* monoclinic Ni₃Sb₂As₂ (P2₁/c, no. 14): PBEsol+DMFT electronic heat capacity coefficient 8.603 mJ/(mol K²)
* AgTeSe3 (C2/m): r²SCAN+rVV10 E_hull 93 meV/atom, cohesive energy E_c 2.72 eV atom⁻¹, Fermi-level density of states 0.25 per eV per atom, bare Sommerfeld coefficient 3.00 mJ/(mol K²), crystallographic density D_x 5.52 g/cm^3, ΔH_f (incl. SOC) 0.036 eV atom⁻¹